First-principles data

formula & symmetry & theory & rms displacement along one axis at 298 K (Sr) [Å] & rms displacement along one axis at 298 K (Hf) [Å] & rms displacement along one axis at 298 K (Ge) [Å] & rms displacement along one axis at 298 K (O) [Å] \\
\hline
monoclinic HfSrGeO₅ & C2/c, #15 & r2SCAN & 0.114 & 0.066 & 0.066 & 0.091 \\